Calculated properties

A self-trapped electron polaron in Al3GaN4 [P-43m, cubic] was studied in DFT-r2SCAN (remark: no self-trapped carrier was found), where its polaron binding energy equals 0.00 eV.

Within r2SCAN+rVV10, a small hole polaron in Sn2InBi3Se8 [C2/m, monoclinic] (remark: no self-trapped carrier was found) is found to have a polaron binding energy of 0.00 eV.